Na$_2$Cr$_2$TiS$_6$ [C2/m, monoclinic]; r2SCAN; V/N 19.3 Å^3/atom
TlCuO [C2/m, monoclinic]; r²SCAN+U; V/N 20.6 Å^3/atom